First-principles data

Rb2Y2PaSe6 (C2/m, no. 12); r2SCAN+rVV10 shifted to the HSE06 gap; computed offset of the absorption onset above the band gap: 0.03 eV; lowest photon energy with direct absorption coefficient α_dir ≥ 10 μm⁻¹: 4.37 eV; optical absorption coefficient for vertical transitions at a wavelength of 589 nm: 0.00 per μm; limiting efficiency of a 0.5-micrometre-thick solar cell based on the direct absorption spectrum: 13.8 %
AgHg2AlTe4 (Pc, no. 7), temperature: 300, bands: hse06, carriers: electrons, doping: 19; derived from AMSET without the carriers' screening of phonons (r2SCAN's bands fitted to HSE06's, with spin-orbit coupling), and from the phonons' Boltzmann equation (r2SCAN+rVV10); maximum n-type thermoelectric figure of merit at room temperature using the computed κ_L: 0.19
Dy2O2(CN2) (P-3m1, no. 164); DFT (r2SCAN); Dy phonon band center: 146 1/cm; C phonon band center: 856 1/cm; O phonon band center: 453 1/cm; N phonon band center: 558 1/cm
ZrCu2Zn (Fm-3m, no. 225); PET-OMAD-S (machine-learned potential); min. optical phonon freq. at Γ (imag. as negative): 134.4 1/cm
Mg2AuGaSe4 (I-42m, no. 121); r2SCAN+rVV10 shifted to the HSE06 gap; computed offset of the absorption onset above the band gap: 0.09 eV; lowest photon energy with direct absorption coefficient α_dir ≥ 10 μm⁻¹: 2.96 eV; optical absorption coefficient for vertical transitions at a wavelength of 589 nm: 2.5 per μm; limiting efficiency of a 0.5-micrometre-thick solar cell based on the direct absorption spectrum: 22.0 %
niobium(V) oxybromide (P-421m, no. 113), absolute temperature 300 K; r2SCAN+rVV10; frequency below which phonons contribute 50% of κ_L in 100 nm grains: 245 1/cm; frequency below which phonons contribute 90% of κ_L in 100 nm grains: 788 1/cm
melt-quenched amorphous Ta2O5-TiO2-SiO2 (26.8 mol% TiO2 and 15.7 mol% SiO2, balance Ta2O5); r2SCAN+rVV10 (remark: a learned potential made the glass); harmonic lattice specific heat C_V at 500 K: 0.402 J/g·K; harmonic lattice specific heat C_V at 600 K: 0.418 J/g·K
YMnNiSi2 (I-4m2, no. 119); DFT (r2SCAN); L* value: 73; CIELAB a* (+ red, − green): 0.00; CIE b*: 1; CIELAB chroma C*: 1
Mg2Au4Sn (C2/m, no. 12); DFT (r2SCAN); average volume per atom: 18.5 A^3/atom
Zr5Sn3 (P63/mcm, no. 193); DFT (r2SCAN); pressure shift rate of the highest-frequency vibrational mode: 3.9 cm-1/GPa; γ_i of the highest-frequency mode: 1.57; γ_min for phonon modes with ω ≥ 50 cm-1: 0.8; volumetric elastic modulus: 110 GPa
aluminum(100) on silver(III) oxide (010); r2SCAN+rVV10; shortest interatomic distance across the interface: 1.69 Å; interface dipole: -1.85 eV
Rh2O3(II)-type gallia; hybrid DFT (HSE06); computed energy gap: 4.30 eV; vs measured: Ga2O3 (C2/m): band gap 4.9 eV (direct)
C14H12Cl6Si2 (P-1); r2SCAN+rVV10; average volume of silicon atoms by Bader partitioning: 4.6 Å³; average volume of carbon atoms by Bader partitioning: 11.1 Å³; average volume of hydrogen atoms by Bader partitioning: 6.7 Å³; average volume of chlorine atoms by Bader partitioning: 32.1 Å³
Na2Mn(SO4)2 (C2/c, no. 15); r2SCAN+U; electron effective mass at 6° from the normal to the bc plane: 0.54 mₑ; electron effective mass along a direction 6° from [001]: 0.60 mₑ; conduction-band effective mass along b: 0.61 mₑ
Y2Au3Al4Si2 (Cmmm, no. 65); DFT (r2SCAN); product of resistivity and electron mean free path along the least favourable axis: 35.6 ×10⁻¹⁶ Ω m²
melt-quenched amorphous Ta0.2857O0.7143, lanthanum-for-tantalum substitution; hybrid DFT (HSE06) (remark: this method missed its lab check; a learned potential made the glass); σ of the vertical level E − E_V over sites, q = -1 → -2: 0.28 eV